## VCdCs$_3$Se$_5$ in C2/m, #12
r2SCAN results
volume of the unit cell (Z = 4): 1598 Å³

## GaCu$_3$Dy$_4$ in Im$\bar{3}$m, #229
r2SCAN results
volume of the unit cell: 336.2 Å³
number of formula units Z: 2

## Mo$_2$InNaO$_8$ in P$\bar{1}$, #2
r2SCAN results
volume of the unit cell: 754.6 Å³
number of formula units Z: 4

## NbAl in P4/mmm
PBEsol results
volume of the unit cell: 33.35 Å³
number of atoms in the cell: 2